First-principles data

Formula; Space group; Method; Result
Be₁₅Ti₆Co₈; No. 225; PBE; "unit cell volume 1198 Å³; number of formula units Z 4; volume per atom 10.33 Å³"
Cr₃Os₂Ag₂; No. 139; r2SCAN; unit cell volume (Z = 2) 209.6 Å³
antiperovskite Sr₃SnO; -; HSE06; "volume of the conventional unit cell 138.1 Å³; number of formula units Z 1"
MgAl₂Zr₇N₁₁; No. 8; PBEsol; "conventional cell volume 1526 Å³; number of atoms in the cell 126; volume per atom 12.11 Å³"